DFT results

| formula | space group | functional | remark | spin-wave bandwidth [meV] |
|---|---|---|---|---|
| TaCoRu$_2$ | P4/mmm, tetragonal | DFT-r2SCAN | With all its spins parallel, the crystal lies 26 meV per spin above this order in r2SCAN, which is far less than in the model. So its spins don't follow the model, and none of these values can be relied on | 239 |